Formula  Symmetry  Case  Functional  Remark  Result
KPH  P1, no. 1  -  G0W0+BSE  -  lowest direct exciton binding energy 0.867 eV; spectral position of the lowest-energy bright exciton 2.906 eV; n at 589 nm including e–h interaction 2.019
Mg₆Rh₅Au intermetallic  Cmmm, no. 65  -  DFT (r2SCAN)  -  volume per atom 15.1 Å3/atom
shandite-type Rh₃Tl₂S₂  -  -  DFT (r2SCAN)  -  ρλ figure of merit along the worst transport axis 20.3 ×10⁻¹⁶ Ω m²
Mg4PdSn3  P4/mmm  -  DFT (r2SCAN)  -  real part ε1 of the complex permittivity for 633 nm light -25; dielectric loss factor ε″ at 633 nm wavelength 12
Ba2YGaTe5  Cmc21  Si on Ga's site  r²SCAN+rVV10 with HSE06 band edges  further charges may be stable  luminescence band width at room temperature for capture of a hole by the defect with charge 0 0.26 eV
MgRh₃Ga₂ intermetallic  P4/mmm, no. 123  -  DFT (r2SCAN)  -  colour parameter L* 76; CIELAB a* 0.00; CIE b* 1; CIE 1976 a,b chroma 1
lanthanum bismuth oxide (LaBiO₄)  P2₁/c, no. 14  -  r²SCAN shifted to the HSE06 gap  -  refractive index extrapolated to infinite wavelength 2.23; high-frequency relative permittivity 4.98; optical constant n at 589 nm 2.40; long-wavelength birefringence 0.057; double refraction for 589 nm light 0.092; E_onset (direct absorption, α = 1/μm) 2.52 eV
C₁₇H₁₈N₂S₂  P1̄, no. 2  -  r²SCAN+rVV10  -  hole mass along an axis tilted 9° from [101̄] 3.1 m0; hole mass along an axis tilted 15° from [101] 4.9 m0; effective hole mass at 9 degrees from the direction perpendicular to the a–c plane 9.4 m0
TaVCo₂ intermetallic  P2₁/m, no. 11  -  MACE-MPA-0 (machine-learned potential)  -  volume per atom 13.1 Å3/atom
lead platinum fluoride (PbPtF₆)  R3̄m, no. 166  -  DFT (r2SCAN)  -  calculated lowest direct bandgap including spin-orbit interaction 2.28 eV
MnRhCoGa intermetallic  F4̄3m, no. 216  -  hybrid DFT (HSE06)  -  calculated energy gap 0.00 eV
hafnium zirconium oxide (HfZr₃O₈)  P1, no. 1  -  DFT (r2SCAN)  -  45 component of the elastic stiffness tensor in Voigt notation 0.6 GPa; 46 component of the elastic stiffness tensor in Voigt notation 0.6 GPa; 56 component of the elastic stiffness tensor in Voigt notation 1.2 GPa